formula, symmetry, method, result
trigonal CaBeO₂, P3₁21, an optimally tuned hybrid (PBE-based), computed energy difference ΔE_g between the smallest direct and fundamental band gaps using the optimally tuned (OT) hybrid 0.20 eV; tuned SR EXX fraction 32.2 %; Wannier spread Ω of the orbital used for tuning 1.05 Å²
cubic barium stannate, -, "an optimally tuned hybrid (PBE-based, with a spin-orbit correction)", computed energy difference ΔE_g between the smallest direct and fundamental band gaps using the optimally tuned (OT) hybrid 0.38 eV